Computed values

Within r²SCAN+rVV10, LaSn2Bi3 (No. 26) is found to have a volume of 32.5 Å³/atom.
Pr7P5Te (No. 63) was studied in r²SCAN, where its volume equals 28.5 Å³/atom.
A15 Mo3Sn (Pm-3n) was studied in OFR2, where its volume equals 16.3 Å³/atom.
Within PBEsol, BaSr5O6 (C2/m) is found to have a volume of 17.5 Å³/atom.
Within r²SCAN, V9Cr3Ni4 (No. 123) is found to have a volume of 12.7 Å³/atom.
Within r²SCAN, La2AuZnGe2 (P-6m2) is found to have a volume of 23.8 Å³/atom.
Within LDA, Cs2RbAsF6 (No. 225) is found to have a volume of 19.2 Å³/atom.
Zn5AgSi (No. 123) was studied in MS-PBEl, where its volume equals 15.8 Å³/atom.
TlICl2 (No. 194) was studied in r²SCAN+rVV10, where its volume equals 41.9 Å³/atom.
CsKSe (No. 166) was studied in MACE-MPA-0 (machine-learned potential), where its volume equals 45.6 Å³/atom.
Hf4Te5S (No. 12) was studied in r²SCAN (remark: doubtful), where its volume equals 26.0 Å³/atom.
Within HISS, Hf2Ta2CN3 (P3m1) is found to have a volume of 11.1 Å³/atom.
ZnCrPa2O8 (C2/m) was studied in r²SCAN, where its volume equals 12.4 Å³/atom.
Within r²SCAN+D3(BJ), Au2GeSe3 (No. 36) (-1.5% biaxial strain in the (100) plane) is found to have a volume of 25.6 Å³/atom.
HfZr5Rh4Cu2 (No. 107) was studied in PET-OMat-S (machine-learned potential), where its volume equals 17.6 Å³/atom.
Within r²SCAN, BaPtZn4 (No. 51) is found to have a volume of 21.2 Å³/atom.